We ran r2SCAN+rVV10 shifted to the HSE06 gap on La₃N₂Cl₃ in Cmcm, orthorhombic and found that its computed optical absorption onset relative to Eg is 0.60 eV, its optical absorption edge at 10 μm⁻¹ (direct transitions only) is 4.03 eV, its direct-transition absorption coefficient α(589 nm) is 0.00 per μm and its maximum theoretical PV efficiency for a 0.5-micrometer-thick absorber (direct absorption only) is 3.7 %.
We ran r2SCAN+rVV10 shifted to the HSE06 gap on PbEu3I8 in P3m1 and found that its computed optical absorption onset relative to Eg is 0.57 eV, its optical absorption edge at 10 μm⁻¹ (direct transitions only) is 5.20 eV, its direct-transition absorption coefficient α(589 nm) is 0.00 per μm and its maximum theoretical PV efficiency for a 0.5-micrometer-thick absorber (direct absorption only) is 6.9 %.